First-principles data

With PET-OMat-S+D3(BJ) (machine-learned potential), we obtain for trigonal Hf4ZrS6Se4 (P3m1) a unit-cell volume (15 atoms) of 340.1 Å³.
With DFT (r2SCAN), we obtain for tetragonal gold cadmium iodide (Au2CdI4) (I-42m) a conventional cell volume (Z = 2) of 518.2 Å³ and a volume per atom of 37.02 Å³.
With r2SCAN+rVV10, we obtain for trigonal bismuth tungsten telluride (Bi2WTe5) (P3) a volume of the conventional unit cell of 2326 Å³, a number of formula units Z of 9 and a volume per atom of 32.31 Å³.
Calculations on orthorhombic lithium calcium fluoride (Li3CaF5) (Immm) with DFT (r2SCAN) yield a volume of the unit cell of 374.8 Å³ and a number of formula units Z of 4.
Calculations on rhombohedral platinum silver silicide (Pt3AgSi6) (R-3m) with DFT (r2SCAN) yield a unit cell volume (hexagonal axes, Z = 3) of 498.4 Å³ and a volume per atom of 16.61 Å³.
Calculations on Sc2S2Se (Immm) with DFT (PBEsol) yield a cell volume of 220.1 Å³ and a number of atoms in the cell of 10.
Calculations on D022 TaAl3 with HSEsol yield a unit cell volume of 123.5 Å³ and a number of atoms in the cell of 8.
Calculations on tetragonal Sb3Cl14Br (I4/m) with DFT (PBEsol) yield a unit-cell volume of 1065 Å³ and a number of formula units Z of 2.
Calculations on tetragonal Cs2SnBr4Cl2 (I4/mmm) with optB88-vdW yield a conventional cell volume of 616.8 Å³ and a number of formula units Z of 2.
With SevenNet-0 (machine-learned potential), we obtain for zircon-type ScPO4 (I41/amd) a volume of the unit cell of 259.1 Å³ and a number of atoms in the cell of 24.
With r2SCAN+rVV10, we obtain for monoclinic intermetallic SrRhBi (P2_1/c) a unit cell volume of 325.7 Å³ and a number of formula units Z of 4.
Calculations on BaAg (Pnma) with DFT (r2SCAN) yield a volume of the conventional unit cell of 290.6 Å³, a number of formula units Z of 4 and a volume per atom of 36.32 Å³.
With DFT (r2SCAN), we obtain for tetragonal K2Ir8BeAl5Ge2 (I4/mmm) a cell volume V of 621.4 Å³ and a number of formula units Z of 2.
Calculations on tetragonal SrWO4 with DFT (LDA) yield a cell volume of 332.7 Å³ and a number of formula units Z of 4.
With PET-OMAD-S (machine-learned potential), we obtain for orthorhombic Al3As2Sb (Cmc2_1) a cell volume (24 atoms) of 596.0 Å³.
With DFT (r2SCAN), we obtain for tetragonal BaPd2AsP (I4/mmm) a volume of the conventional unit cell of 410.8 Å³ and a number of atoms in the cell of 20.
Calculations on Ni-diopside (CaNiSi2O6) with r2SCAN+U yield a cell volume of 437.6 Å³ and a number of atoms in the cell of 40.
With PET-OMAD-S (machine-learned potential), we obtain for hexagonal intermetallic AgTaCu2 (P-6m2) a cell volume V of 58.47 Å³ and a number of formula units Z of 1.
With SG4, we obtain for orthorhombic intermetallic CaPtIn2 (Cmcm) a volume of the unit cell of 355.4 Å³ and a number of atoms in the cell of 16.
With r2SCAN+rVV10, we obtain for tetragonal potassium sodium magnesium phosphide (KNa2MgP) (P4/nmm) a unit cell volume of 298.1 Å³ and a number of formula units Z of 2.
Calculations on tetragonal intermetallic PtPdCu6 (P4/mmm) with r2SCAN+rVV10 yield a cell volume V of 98.31 Å³ and a number of formula units Z of 1.
With DFT (r2SCAN), we obtain for hexagonal cadmium titanium oxide (Cd2Ti3O8) (P6_3mc) a unit cell volume of 321.9 Å³ and a number of atoms in the cell of 26.
With DFT (PBEsol), we obtain for RbPb2I5 (I4/mcm) a unit-cell volume of 1215 Å³ and a number of formula units Z of 4.
With DFT (r2SCAN), we obtain for SbAsO4 (I41/a) a cell volume V of 291.3 Å³, a number of atoms in the cell of 24 and a volume per atom of 12.14 Å³.
Calculations on triclinic C8H28F6N2O4V2 (P-1) with PET-OMat-S+D3(BJ) (machine-learned potential) yield a unit-cell volume (Z = 1) of 436.8 Å³.
With SevenNet-l3i5 (machine-learned potential), we obtain for tetragonal sodium indium bromide (Na4InBr5) (I4/m) a unit cell volume (20 atoms) of 599.6 Å³.
With DFT (PBEsol), we obtain for orthorhombic Sc3InO4Se2 (Amm2) a unit cell volume (Z = 2) of 298.5 Å³.
With MACE-MPA-0 (machine-learned potential), we obtain for tetragonal intermetallic Nb2CoIr (P4/mmm) a cell volume of 60.45 Å³ and a number of formula units Z of 1.
Calculations on MgTiCu4In2 (P4/mmm) with AM05 yield a unit cell volume of 120.4 Å³, a number of formula units Z of 1 and a volume per atom of 15.05 Å³.
With AM05, we obtain for Hf4PdPt3Ge4 (P-43m) a volume of the conventional unit cell of 224.9 Å³ and a number of formula units Z of 1.
With DFT (PBEsol), we obtain for tetragonal intermetallic CaLa (P4/nmm) a unit cell volume of 149.5 Å³ and a number of formula units Z of 2.
With r2SCAN+D4, we obtain for monoclinic Cd2TeI3 (P2_1/c) a volume of the conventional unit cell (24 atoms) of 933.1 Å³.